Within r2SCAN+rVV10, Mn2Ga2Se5 (space group P-3m1) (at 300 K) is found to have a median group velocity of heat-carrying phonons along the direction of highest thermal conductivity of 1.7 km s⁻¹ and a median τph (heat carriers, highest-κ direction) of 8.9 ps.

KUSe4 (space group C2/m) was studied in hybrid DFT (HSE06), where its theoretical bandgap equals 1.52 eV.

CoVSe4 (space group Pmn2_1) was studied in r2SCAN+rVV10, where its density of states at the Fermi energy equals 0.28 per eV per atom.

Within DFT (r2SCAN), Al2B3N4As (space group Imm2) (on the lattice of Al2B3N4P) is found to have a theoretical bandgap of 0.63 eV.